monoclinic tantalum telluride Ta<sub>2</sub>Te (space group C2/m) by hybrid DFT (HSE06) → theoretical SOC-corrected band gap 0.00 eV